Rh2CuBi (space group Fm-3m) by r2SCAN -> total ms (with SOC) 0.06 μB per formula unit
Ga2SbTi5 (space group I4/mcm) by r2SCAN -> total ms (with SOC) 1.98 μB per formula unit
Ca6O8Ta (space group Fm-3m) by r2SCAN -> total ms (with SOC) 0.46 μB per formula unit
Pb4Sr5 (space group Pnma) by r2SCAN -> total ms (with SOC) 0.15 μB per formula unit
BiO12Pu3Rb4 (space group P-1) by r2SCAN+U -> total ms (with SOC) 2.82 μB per formula unit
Ba4P2Sb (space group I-42d) by r2SCAN+rVV10 -> total ms (with SOC) 0.00 μB per formula unit
monophosphate tungsten bronze O25P2W7 by r2SCAN+U -> total ms (with SOC) 1.75 μB per formula unit
La4RuSn (space group C2/c) by r2SCAN -> total ms (with SOC) 0.59 μB per formula unit
Zr12Co5Bi (space group Immm) by r2SCAN -> total ms (with SOC) 3.92 μB per formula unit